With r2SCAN meta-GGA, we obtain for Ir-193 Mossbauer data on Sr2ZnIrO6 (P-1, triclinic) an Ir isomer shift relative to Ir metal of 0.85 mm/s.
With r2SCAN meta-GGA, we obtain for Ir-193 Mossbauer data on YIrF6 (R-3, rhombohedral) an Ir isomer shift relative to Ir metal of -3.25 mm/s.
Calculations on the 193Ir Mössbauer spectrum of FeCoIr (I4mm) with r2SCAN meta-GGA yield an Ir isomer shift relative to Ir metal of 0.09 mm/s.
Calculations on Ir-193 Mossbauer data on Co4IrS8 (C2/m, monoclinic) with r2SCAN meta-GGA yield an Ir isomer shift relative to Ir metal of -0.88 mm/s.
With r2SCAN meta-GGA, we obtain for Ir-193 Mossbauer data on Ni5Ir2Ga (Fmmm, orthorhombic) an Ir isomer shift relative to Ir metal of 0.64 mm/s.